LaSeF (Pnma) by r²SCAN+rVV10 => electron effective mass m_e* along the a direction 1.6 m0, conduction-band effective mass along b 2.1 m0, electron effective mass along c 9.5 m0
CdF4 (No. 12) by r²SCAN+rVV10 => electron m* at 12° relative to [10−1] 1.2 m0, conduction-band effective mass along b 4.3 m0, electron m* at 13° relative to [101] 23 m0
LuCu2O4 (No. 15) by r2SCAN => m_e* (17° from [001]) 0.69 m0, conduction-band effective mass along b 1.1 m0, effective mass of conduction electrons along a direction inclined 17° to the reciprocal lattice vector a* 7.2 m0
LaUO2(CN2) (Cm) by r2SCAN => electron effective mass m_e* along the a direction 1.1 m0, conduction-band effective mass along b 1.6 m0, m_e* (⊥ ab) 37 m0
BaWS4 (No. 88) by r²SCAN+rVV10 => electron mass m* in the basal (ab) plane 1.4 m0, electron effective mass along c 2.8 m0
KLiAgCl3 (No. 11) by r²SCAN+rVV10 => conduction-band effective mass along b 0.47 m0, effective mass of conduction electrons along a direction inclined 16° to the reciprocal lattice vector a* 0.65 m0, m_e* (16° from [001]) 0.67 m0
CeCoPa2O8 (P2/m) by r²SCAN+U => conduction-band effective mass along b 4.0 m0, electron effective mass m_e* along the a direction 38 m0
K2NaRuCl6 (No. 12) by r²SCAN+rVV10 => conduction-band effective mass along b 2.3 m0, electron effective mass m_e* at 9° from a 4.1 m0, m_e* at 9° from the ab-plane normal 16 m0
RbAgMnCl4 (No. 11) by r²SCAN+U+rVV10 => m_e* at 8° from the ab-plane normal 0.51 m0, effective mass of electrons in the plane perpendicular to that direction 0.46 m0
C12H6CdF2N2O4 (C2/c) by r²SCAN+rVV10 => effective mass of conduction electrons along a direction inclined 10° to the reciprocal lattice vector a* 1.8 m0, m_e* (10° from [001]) 3.0 m0, conduction-band effective mass along b 6.5 m0
Cr2S2BrCl (No. 25) by r²SCAN+rVV10 => conduction-band effective mass along b 0.21 m0, electron effective mass m_e* along the a direction 12 m0, electron effective mass along c 50 m0
RbLiMgBr4 (No. 11) by r²SCAN+rVV10 => electron m* at 2° relative to [101] 0.35 m0, conduction-band effective mass along b 0.37 m0, electron m* at 16° relative to [10−1] 0.38 m0
Na3Bi2ScO6 (No. 12) by r2SCAN => electron effective mass m_e* at 3° from a 0.92 m0, conduction-band effective mass along b 0.94 m0, m_e* at 3° from the ab-plane normal 4.1 m0
RbKNbBr6 (No. 163) by r²SCAN+rVV10 => electron mass m* in the basal (ab) plane 8.7 m0, electron effective mass along c 7.5 m0
MgGa2TeSe6 (No. 15) by r²SCAN+rVV10 => conduction-band effective mass along b 0.27 m0, electron m* at 12° relative to [10−1] 0.62 m0, electron m* at 22° relative to [101] 1.6 m0
K3PbMn2F9 (No. 164) by r²SCAN+U => electron mass m* in the basal (ab) plane 1.5 m0, electron effective mass along c 4.7 m0